First-principles data

SrSb₂F₁₂ (space group No. 2), chromium on the antimony site, in the growth that favours it most | r2SCAN+rVV10 with HSE06 band edges | formation energy (charge +1, Fermi level at VBM): -1.76 eV | formation energy (charge -1, Fermi level at VBM): 4.36 eV | formation energy (charge -2, Fermi level at VBM): 10.98 eV | formation energy (charge -3, Fermi level at VBM): 18.30 eV
Sc4CS (space group C2/m) | r²SCAN | mean Sc Bader volume: 17.3 Å^3 | mean C Bader volume: 19.9 Å^3 | mean S Bader volume: 25.1 Å^3
MgSc₂SnN₄ (space group No. 121) | r2SCAN+D3(BJ) (remark: without LO-TO splitting) | highest Γ-point phonon frequency: 649 cm⁻¹
NaCl-type strontium sulfide, chlorine on the sulfur site, in the growth that favours it most | r2SCAN+rVV10 with HSE06 band edges | defect formation energy at mid-gap: -1.45 eV
Zr₂Ni₂Bi (space group No. 127) | r²SCAN | g(EF): 0.40 per eV per atom
Sc₅Cu₂In₄ (space group No. 55) | r²SCAN | V/N: 20.2 Å³/atom
ZrSeS on MoSTe | r2SCAN+rVV10 with HSE06 band edges (remark: unreliable, as it has next to no gap; this method failed a lab check: barrier for holes) | valence band lineup (MoSTe measured from ZrSeS): 1.087 eV
KAg₃Cl₄ (space group No. 121) | r2SCAN+rVV10 | in-plane electron effective mass m*ab: 0.28 mₑ | electron m* (∥ c): 0.52 mₑ
BiCd(BF₄)F₆ (space group No. 14) | HSE06 | calculated smallest direct band-gap energy Eg,dir: 4.68 eV | calculated energy gap including spin-orbit interaction: 4.71 eV | calculated direct gap Eg,dir with spin-orbit coupling included: 4.71 eV
Na₂AgF₆ (space group No. 14) | r²SCAN | first-neighbor distance r(Ag–F): 1.91 Å | first-neighbor distance r(Na–F): 2.32 Å
TbHoCl3 (space group C2/m) | HSE06 (remark: 4f levels left out) | calculated energy band gap: 1.25 eV
C₁₀H₁₆Ag₂I₄N₄ (space group No. 2) | r2SCAN+rVV10 | bulk modulus K: 14 GPa
Rb₂HgTeS (space group No. 11) | r2SCAN+rVV10 | elastic stiffness constant C44: 11.3 GPa | elastic stiffness constant C55: 4.0 GPa | elastic stiffness constant C66: 5.1 GPa | elastic stiffness constant C15: 4.2 GPa | elastic stiffness constant C25: -0.5 GPa | elastic stiffness constant C35: 1.4 GPa
Nd2Ni2In (space group P4/mbm), (110) surface, ending in half a plane of Nd over Ni | r²SCAN | work function Φ: 3.33 eV
SrFeOS (space group No. 11) | r²SCAN | V/N: 17.9 Å³/atom
Rb₂ThBr₂Cl₄ (space group No. 139) | r2SCAN+rVV10 | number of 4p electrons per rubidium atom in filled states: 6.0 | centre of gravity of the occupied Rb 4p states with respect to the top of the valence band: -9.09 eV | number of 6d electrons per thorium atom in filled states: 2.2 | number of 5f electrons per thorium atom in filled states: 0.7 | centre of gravity of the occupied Th 5f states with respect to the top of the valence band: -0.82 eV | number of 4p electrons per bromine atom in filled states: 5.5